DFT results

Crystal  Symmetry  Method  Result
BiV₅O₁₀  #1  r²SCAN+U  net magnetic moment 7.00 μB per formula unit
Zr₄GeN₂  #63  DFT (r2SCAN)  net moment per formula unit 0.00 μB
BiSbTe₂S  #160  optB86b-vdW  net magnetic moment 0.00 μB/formula unit
geminite (CuHAsO₄·H₂O)  -  r²SCAN+rVV10  total magnetic moment per formula unit 0.00 μB